First-principles data

crystal  space group  system  functional  remark  result
tetragonal SrCu2SiTe4  I-42m  -  HSE06+D3  -  average volume per atom 26.8 Å³ per atom
cubic Rb2PbMgCl6  Fm-3m  -  r²SCAN shifted to the HSE06 gap + SOC  -  energy at which direct absorption first reaches 10 per micrometre 4.62 eV; direct-transition absorption coefficient α(589 nm) 0.00 per μm; maximum theoretical PV efficiency for a 0.5-micrometer-thick absorber (direct absorption only) 0.0 %
cubic Y4AuAl12  Im-3m  -  DFT-r2SCAN  -  average atomic basin volume of yttrium from Bader analysis 16.2 Å³; average atomic basin volume of gold from Bader analysis 35.0 Å³; average atomic basin volume of aluminum from Bader analysis 18.8 Å³
K2LiAlH6  Fm-3m  +0.8% biaxial strain in the (001) plane  DFT-PBEsol  -  lowest optical phonon frequency at Γ (imaginary shown as negative) 149.2 1/cm; average high-frequency dielectric constant 3.663; directionally averaged long-wavelength refractive index 1.914; birefringence (ne − no) -0.008
cubic TaNb6Au  Pm-3  -  DFT-PBEsol  -  arithmetic mean of the Voigt and Reuss shear moduli 70.01 GPa; Hill-averaged Young's modulus 187.6 GPa; elastic modulus C11 309.0 GPa; elastic modulus C12 138.2 GPa; elastic modulus C44 61.28 GPa; Poisson's ratio from the Hill-averaged bulk and shear moduli 0.340
triclinic C6H16Br6N4O4Re  P-1  -  r²SCAN+rVV10  -  modulus of rigidity (G) 7.5 GPa; modulus of elasticity 19.7 GPa; Poisson coefficient 0.31; ρ_calc 3.11 g/cm³; bulk modulus B 16.5 GPa; elastic anisotropy (universal index) 3.3
Rb4PdO4  C2/m  -  DFT-HSE06  -  magnitude of the largest Pd magnetic moment within atomic spheres 0.67 μB; magnitude of the largest O magnetic moment within atomic spheres 0.34 μB
scheelite GdVO4  -  -  DFT-r2SCAN  -  closest V–O contact distance 1.72 Å; closest Gd–O contact distance 2.39 Å
rhombohedral CdIn4P4Se  R3m  at 300 K  r²SCAN+rVV10  -  κL along a 15 W/m·K; κ_lat (b axis) 15 W/m·K; c-axis lattice thermal conductivity 7.8 W/m·K
trigonal HfTa4Nb  P-3m1  -  DFT-r2SCAN  -  interband contribution to ε2 at 0.5 eV 92; interband contribution to ε2 at 0.75 eV 26; interband contribution to ε2 at 1 eV 16; interband contribution to ε2 at 1.25 eV 12; interband contribution to ε2 at 1.5 eV 9.2; interband contribution to ε2 at 2 eV 5.3
tetragonal ordered Mg0.5Cd0.5Te  P-4m2  tellurium vacancy  r²SCAN+rVV10 with HSE06 band edges  further charges may be stable  (2+/0) level relative to the valence band maximum 1.05 eV; (2+/0) level's depth below the conduction band minimum 1.32 eV; (0/2-) level relative to the valence band maximum 2.16 eV; (0/2-) level's depth below the conduction band minimum 0.21 eV
K2CdSnS4  I-42m  +1.5% biaxial strain in the (110) plane, other dimensions held  DFT-r2SCAN  -  lowest optical phonon frequency at Γ (imaginary shown as negative) 63.22 1/cm; average high-frequency dielectric constant 4.410; directionally averaged long-wavelength refractive index 2.100
tetragonal HgSnSe2  P4/mmm  -  MGGAC  -  D(E) averaged from about 0.2 eV below to about 0.2 eV above EF 0.203 states/eV per atom; Fermi velocity averaged over the Fermi surface 8.728 10⁵ m/s
tetragonal Mg16Co15Ge16As  I-42m  -  DFT-r2SCAN  -  ρ_calc 5.59 g/cm³; ΔE vs. competing phases 58 meV per atom; crystal binding energy relative to isolated atoms 3.58 eV/atom; Fermi-level density of states 0.39 per eV per atom
tetragonal Fe4Ni15Zn  P4/mmm  -  DFT-r2SCAN  -  magnetization 1.20 T; spin polarization at EF -44 %
orthorhombic Mn2CoGe(010) surface  Imm2  terminated by Mn2CoGe over Mn2CoGe  DFT-r2SCAN  -  surface relaxation Δz of the outer Ge atoms (relative to the slab center, outward positive) 0.00 Å; surface relaxation Δz of the outer Co atoms (relative to the slab center, outward positive) -0.20 Å
α-SnWO4(110) surface  -  terminated by O over O, O, W and O, from the bulk band edges  DFT-r2SCAN  -  surface IP 5.94 eV
monoclinic Cr3Fe  P2/m  -  DFT-r2SCAN  -  DOS(EF) 0.11 per eV per atom
AlB2-type TaB2  -  dilute Mn solute  DFT-r2SCAN  it replaces Ta; with a chemical potential of -1.32 eV for the replaced atom  solution energy referenced to the solute's elemental chemical potential -0.67 eV
trigonal BaFeTeO6  P312  -  r²SCAN+U and HSE06  -  max. thickness-shear k² 5.6 %; maximum effective transverse piezoelectric coefficient e31,f 0.81 C m⁻²; largest piezoelectric energy harvesting (PEH) figure of merit 4.7 GPa
monoclinic LaPtCuSn2  P2_1/m  -  DFT-r2SCAN  -  color coordinate L* 75; CIELAB a* 1; colour coordinate b* 4; colour coordinate C* (CIELAB) 4
tetragonal Fe2TiIn  P4/mmm  -  DFT-r2SCAN  -  logarithmic derivative of the magnetic moment with respect to volume 1.06; bulk modulus B 104 GPa
monoclinic CaIr3P2  C2/m  -  DFT-r2SCAN  -  plasma frequency 2.67 eV; rms band velocity at the Fermi level 3.80 ×10⁵ m/s; ρ0 × λ 27.5 ×10⁻¹⁶ Ω m²; ħω_p,min 1.48 eV; highest plasma frequency ωp in any direction 3.24 eV; product of resistivity and electron mean free path along the most favourable axis 18.2 ×10⁻¹⁶ Ω m²
MoAu3  I4/mmm  -  SevenNet-0 (machine-learned potential)  -  formation energy per atom 0.28 eV/atom